Simulation summary

## TiZnLa2O6 in P21/c, F-for-O substitution, 4e site (0.34, 0.22, 0.04)
r2SCAN with HSE06 band edges results
remark: further charges may be stable
emission FWHM at 300 K for hole capture in charge state 0: 0.62 eV